Calculated properties

formula & symmetry & theory & result \\
\hline
strontium tin antimonide (SrSn$_2$Sb$_2$) & P-3m1 & PET-MAD-S 1.6 (machine-learned potential) & lowest optical-branch frequency at the BZ center (negative for an imaginary mode) 47.74 1/cm \\
rock-salt TiN & Fm-3m & revPBE & electronic density of states near the Fermi level (within about 0.4 eV) 0.399 states/eV per atom \\